At the r2SCAN+rVV10 with HSE06 band edges level, a Cu3Au (100)/Bi2TeO6 (010) Schottky contact (remark: this method failed a lab check: a barrier's change between two metals on one substrate) shows an electron barrier height of 0.291 eV and a hole barrier height of 2.67 eV.
According to r2SCAN+rVV10 with HSE06 band edges, a Ta5Si3 (110)/Rb2S3 (110) Schottky contact (remark: this method failed a lab check: a barrier's change between two metals on one substrate) has an electron barrier height of 1.84 eV and a hole barrier height of 0.558 eV.
At the r2SCAN+rVV10 with HSE06 band edges level, Fm-3m TiN(100) on P4/nmm AcOCl(001) (remark: this method failed a lab check: a barrier's change between two metals on one substrate) shows an electron barrier height of 0.712 eV and a hole barrier height of 4.98 eV.
According to r2SCAN+rVV10 with HSE06 band edges, a Tm (0001)/AlN (0001)B Schottky contact, coincidence cell 2 (remark: this method failed a lab check: a barrier's change between two metals on one substrate; 4f levels left out) has an electron barrier height of 1.85 eV and a hole barrier height of 3.79 eV.
According to r2SCAN with HSE06 band edges, Pd5In3 on CdZnTe2(110) (remark: this method failed its lab check) has an electron barrier height of 0.55 eV and a hole barrier height of 0.93 eV.
At the r2SCAN with HSE06 band edges level, Ga on a BeTe (110) substrate (remark: this method failed a lab check: a barrier's change between two contacts on one III–V crystal; this method failed a lab check: a barrier's change between two nitrides or other such compounds on Si or Ge) shows an electron barrier height of 1.39 eV and a hole barrier height of 1.02 eV.
According to r2SCAN+rVV10 with HSE06 band edges, a PtIn2 (110)/TiNb3O6 (10-11) Schottky contact (remark: this method failed a lab check: a barrier's change between two metals on one substrate) has an electron barrier height of 0.800 eV and a hole barrier height of 0.548 eV.
At the r2SCAN with HSE06 band edges level, Ti3Ga on a 6H-SiC (000-1) substrate (remark: this method failed its lab check) shows an electron barrier height of 0.44 eV and a hole barrier height of 2.47 eV.
At the r2SCAN+rVV10 with HSE06 band edges level, a K (110)/hexagonal MoS2 (0001) Schottky contact (remark: this method failed a lab check: a barrier's change between two metals on one substrate) shows an electron barrier height of 0.40 eV and a hole barrier height of 1.05 eV.
According to r2SCAN with HSE06 band edges, TaNi2Ga on an α-Ga2O3 (0001) substrate (remark: this method failed its lab check) has an electron barrier height of 1.02 eV and a hole barrier height of 3.60 eV.
At the r2SCAN with hybrid band edges level, GaN covered by a-SiSnO4 (remark: a learned potential made the glass; this method failed a lab check: barrier for electrons) shows a conduction band offset (insulator relative to the semiconductor) of 0.363 eV.
According to r2SCAN+rVV10 with HSE06 band edges, Fm-3m Ag(100) on P4/nmm ThOSe(001) (remark: this method failed a lab check: a barrier's change between two metals on one substrate) has an electron barrier height of -0.268 eV and a hole barrier height of 1.58 eV.